DFT results

CHGNet 0.3.0 (machine-learned potential) gives TaNbC2 in P-6 a unit cell volume of 148.2 Å³ and a number of atoms in the cell of 12.

MACE-MPA-0 (machine-learned potential) predicts that Y2O3 in Pccn has a unit cell volume (Z = 4) of 304.0 Å³.

PBE+D3 predicts that europium iron garnet (Eu3Fe5O12) has a unit cell volume (Z = 8) of 1931 Å³.

revPBE+D3(BJ) gives rock-salt MgO a unit cell volume (8 atoms) of 75.01 Å³ and a volume per atom of 9.376 Å³.

PET-OMat-S (machine-learned potential) gives Sr2AgCuAs2 in Amm2 a unit cell volume (Z = 2) of 291.2 Å³ and a volume per atom of 24.27 Å³.

LDA gives InP in R-3m a unit cell volume (hexagonal axes) of 298.2 Å³ and a number of atoms in the cell of 12.

PBEsol predicts that FeIrMnGa in F-43m has a unit cell volume (16 atoms) of 206.0 Å³.

mBEEF predicts that Cs2PdTe2 in Immm has a unit cell volume (Z = 2) of 400.4 Å³ and a volume per atom of 40.04 Å³.

PBEsol gives Li2CuBr3 in P-3m1 a unit cell volume (6 atoms) of 116.9 Å³ and a volume per atom of 19.49 Å³.

SevenNet-l3i5 (machine-learned potential) predicts that In2CuO4 in I4/mmm has a unit cell volume of 167.3 Å³, a number of atoms in the cell of 14 and a volume per atom of 11.95 Å³.

PBEsol gives rock-salt HfN a unit cell volume of 90.53 Å³ and a number of formula units Z of 4.

r2SCAN gives SrBr2 in P42/mnm a unit cell volume (6 atoms) of 236.1 Å³ and a volume per atom of 39.36 Å³.